r²SCAN predicts that MoSeS (Pnnm) has a unit cell volume (Z = 4) of 244.8 Å³.
r²SCAN gives Na$_{2}$SrCuF$_{7}$ (sodium strontium copper fluoride) (Cmmm) a unit cell volume (22 atoms) of 296.8 Å³.